* Co3Ni20P6 (space group Fm-3m): GGA-PBE (remark: another spin order may be lower) net moment per formula unit 7.5 μB
* LiCrSe₂ (space group P3̄m1): MS0 total magnetic moment 3.0 μB per formula unit
* CaSO₄·2H₂O gypsum: r²SCAN+rVV10 magnetic moment 0.00 μB/formula unit
* La₃PTe₂ (space group Immm): r²SCAN magnetic moment per formula unit 0.00 μB
* RuOBr₂ (space group Immm): r²SCAN net moment per formula unit 0.00 μB
* Ti₃Mo₂Co (space group P4/mmm): LAK total magnetic moment 0.29 μB/formula unit
* RhPd2 (space group Immm): r²SCAN total spin moment 2.36 μB/formula unit
* Ca6HfO8 (space group Fm-3m): r²SCAN+rVV10 total magnetic moment 0.00 μB per formula unit
* SrDy₃Si₄ (space group P2₁/m): r²SCAN (remark: 4f moments left out) total magnetic moment 0.00 μB/formula unit
* BaGd₂NiO₅ (space group Immm): r²SCAN magnetic moment 0.00 μB/formula unit
* Ni₂SnSeS₃ (space group Amm2): r²SCAN total magnetic moment 0.00 μB per formula unit
* SnBrCl (space group Pnma): r²SCAN+rVV10 magnetic moment 0.00 μB/formula unit